Calculated properties

R3m Ga3PO7(11-20)/Fm-3m NaF(100)
functional: r²SCAN+rVV10
separation work: 1.01 J/m²
minimum interfacial distance: 1.89 Å
interface dipole potential: 2.67 eV

Ag3RuCl2F6 [C2/m]
functional: r²SCAN
conduction-band density-of-states effective mass: 16 m0
conduction band effective density of states Nc at room temperature: 1.6e+21 per cm³
ΔE to next CB (same spin): 0.00 eV
mh*: 2.1 m0
mdh*: 3.0 m0
effective density of states for holes at room temperature: 1.3e+20 per cm³

PuSi [Pnma], (100) surface, ending in Pu over Si
functional: r²SCAN
workfunction: 2.3 eV

Cu2SiSeS2 [Imm2]
functional: r²SCAN + SOC
remark: The undoped crystal's own electrons and holes change the coefficient by 10 μV/K or more up to 10¹⁹ per cm³ at 600 K and up to 10²⁰ at 900 K, and the second set's often at heavier doping and lower temperature too. Those values, of which some even have their sign reversed, hang on the gap, and on giving electrons and holes the same relaxation time. r2SCAN usually makes a gap too narrow. HSE06 gives these bands a gap of 1.26 eV
intrinsic a-axis thermopower at room temperature: -378 μV/K
intrinsic a-axis thermopower at 600 K: -254 μV/K
intrinsic a-axis thermopower at 900 K: -220 μV/K
Seebeck coefficient along b at zero doping and T = 300 K: -865 μV/K
Seebeck coefficient along b at zero doping and T = 600 K: -476 μV/K
Seebeck coefficient along b at zero doping and T = 900 K: -321 μV/K

ordered Ba0.5Sr0.5BiO3 [P21]
functional: r²SCAN + SOC
VB spin splitting: 3 meV
conduction band spin-splitting energy: 76 meV
conduction-band spin-splitting coefficient α: 0.99 eV Å

Pnma MgB4(100)/I-42d CuBS2(110) heterojunction
functional: r²SCAN+rVV10 with HSE06 band edges
valence band offset ΔEv (positive if lower in CuBS2): 1.26 eV
conduction band offset ΔEc (positive if lower in CuBS2): -0.801 eV

MgFeP2O7 [P-1]
functional: r²SCAN+U
E_above_hull: 31 meV per atom
density: 3.32 g/cc

K2Pm2ZrS6 [C2/m]
functional: r²SCAN+rVV10
electric field gradient Vzz at K: -1.57 ×10²¹ V/m²
asymmetry parameter η of the K EFG tensor: 0.16
magnitude of the K quadrupole coupling constant: 2.29 MHz
position of the highest-frequency peak in the potassium NQR spectrum: 1.15 MHz
electric field gradient Vzz at Zr: -1.38 ×10²¹ V/m²
asymmetry parameter η of the Zr EFG tensor: 0.17

ScMg2In [Cmcm]
functional: r²SCAN
worst-axis ρ0λ: 26.5 ×10⁻¹⁶ Ω m²

Sn(100) on SrF2(111) (fluorite structure)
functional: r²SCAN+rVV10
remark: this method failed a lab check: a work of adhesion's change between two substrates
ideal work of separation (W_sep): 0.31 J/m²
work of adhesion Wad (at most 2γ_metal): 0.31 J/m²
equilibrium contact angle: 119 degrees

Ho2MgGe2 [P4/mbm], (100) facet
functional: RPBE
oxygen adsorption energy calculated with the RPBE functional: -2.72 eV
ΔE_ads(CO) at the RPBE level: -1.16 eV
RPBE adsorption energy of O relative to that of CO: -1.57 eV

BiAsSe3 [P21/m]
functional: HSE06 + SOC
undoped electrical conductivity normalised by relaxation time τ (third principal axis, 300 K): 0.0017 ×10¹⁸ per Ω m s
undoped electrical conductivity normalised by relaxation time τ (third principal axis, 600 K): 0.12 ×10¹⁸ per Ω m s
undoped electrical conductivity normalised by relaxation time τ (third principal axis, 900 K): 0.70 ×10¹⁸ per Ω m s

BaS3 [P-421m]
functional: r²SCAN
NLO coefficient d_powder: 2.09 pm/V
largest nonlinear optical coefficient d with fundamental and second harmonic polarised in the same direction: 2.85 pm/V
Miller's ratio: 0.021 pm/V

Y2RuZn6 [P-3m1]
functional: r²SCAN
average interband ε₂ between 800 and 2500 nm: 37

ordered In2.5Ga0.5AlNP3 [Cm], -2% uniaxial strain along [001]
functional: r²SCAN
unit cell dimension a: 25.68 Å
b-axis lattice constant: 3.927 Å
unit-cell parameter c: 6.629 Å
density: 4.542 g/cc
mean NN distance: 2.286 Å
shortest bond length from In to its first coordination sphere: 2.167 Å

SmCdB5O10 [P21/c]
functional: r²SCAN
remark: 4f levels left out
E_above_hull: 0.0 meV per atom
density: 4.89 g/cc

YAu7Ga5 [Imm2]
functional: r²SCAN
formation energy: -0.3 eV atom⁻¹

YPtGa5 [P4/mmm]
functional: r²SCAN
spectral position of the reflectivity minimum: 400 nm
reflectance at the dip minimum: 55 %

ordered Hg0.25Zn0.75Se0.5Te0.5 [R3m]
functional: MACE-MPA-0 (machine-learned potential)
shear modulus (VRH average): 18.25 GPa
Young's modulus (Voigt–Reuss–Hill average): 48.15 GPa
elastic modulus C11: 72.10 GPa
elastic modulus C12: 31.54 GPa
elastic modulus C13: 26.99 GPa
elastic modulus C33: 85.14 GPa

LiAl(SeO4)2 [C2/m]
functional: r²SCAN
r²SCAN bandgap excluding SOC: 3.89 eV

Sr2InRhO6 [Fm-3m]
functional: r²SCAN
Sr 4d PDOS at EF (states/eV/Sr atom): 0.071
In 5s PDOS at EF (states/eV/In atom): 0.002
In 5p PDOS at EF (states/eV/In atom): 0.040
Rh 4d PDOS at EF (states/eV/Rh atom): 2.10
O 2p PDOS at EF (states/eV/O atom): 0.28

Cu2HgGeSe2S2 [C2]
functional: r²SCAN + SOC
remark: The undoped crystal's own electrons and holes change the coefficient by 10 μV/K or more up to 10¹⁹ per cm³ at 300 K, up to 10²⁰ at 600 K and up to 10²⁰ at 900 K, and the second set's often at heavier doping and lower temperature too. Those values, of which some even have their sign reversed, hang on the gap, and on giving electrons and holes the same relaxation time. r2SCAN usually makes a gap too narrow. HSE06 gives these bands a gap of 0.74 eV
undoped Seebeck coefficient α at room temperature (scattering rate ∝ DOS): -77 μV/K
undoped Seebeck coefficient α at 600 K (scattering rate ∝ DOS): -45 μV/K
undoped Seebeck coefficient α at 900 K (scattering rate ∝ DOS): -34 μV/K

Ba2CuSn3 [Fmmm]
functional: r²SCAN
elastic shear modulus: 29 GPa
Young's modulus: 70 GPa

Cs3Ta(O2)4 [I-42m]
functional: r²SCAN
rate of change of the band gap with pressure: 75.9 meV/GPa
calculated V(dE_g/dV): -2.27 eV
calculated volume deformation potential of the minimum direct band gap: -2.46 eV
bulk modulus under hydrostatic loading: 29.9 GPa

BaSrMgAg [F-43m]
functional: r²SCAN
average volume per atom: 35 Å3/atom

LiIn2PaS6 [R3]
functional: r²SCAN
E_above_hull: 80 meV per atom
cohesive energy Ec: 4.24 eV atom⁻¹
density: 4.84 g/cc
formation energy with SOC: -1.194 eV atom⁻¹

Hf2Mn3Ga [R-3m], +0.5% biaxial strain in the (0001) plane
functional: PBEsol
near-Fermi-level density of states (DOS, window half-width ≈ 0.2 eV): 0.990 states/eV per atom
elastic strain energy: 0.865 meV per atom
average in-plane stress (σxx + σyy)/2 (tensile > 0): 1.871 GPa

Ti6Mn5Pt [Immm]
functional: r²SCAN
density: 7.62 g/cc

CoNbTe5 [Cmcm]
functional: r²SCAN+rVV10
absorption cross section per particle volume (C_abs/V) for a small sphere immersed in water, 400 to 700 nm: 13 μm²/μm³
absorption cross section per particle volume (C_abs/V) for a small sphere immersed in water, 700 to 1350 nm: 6.3 μm²/μm³

Rb2SiH6 [Fm-3m], on the lattice of Cs2SiH6
functional: PET-MAD-S 1.6 (machine-learned potential)
elastic modulus C11: 8.67 GPa
elastic modulus C12: 5.90 GPa
elastic modulus C44: -7.44 GPa

P63/mmc Be(10-11)/P4mm PbTiO3(100)
functional: r²SCAN+rVV10
remark: this method failed a lab check: work of separation
separation work: 1.45 J/m²

Na3In2CrO6 [C2/m]
functional: r²SCAN+U shifted to the HSE06 gap
RI (long-wavelength limit): 1.88
high-frequency relative permittivity: 3.54
real refractive index (589 nm): 1.92
optical birefringence (λ → ∞): 0.105
optical anisotropy Δn (589 nm): 0.117
Abbe number: 32